DFT results

With HSE03, we obtain for PdAuAl2 (space group P4/mmm) (remark: doubtful: it includes the strain energy of another functional's geometry) an energy relative to the P-3m1 phase of -101.8 meV atom⁻¹.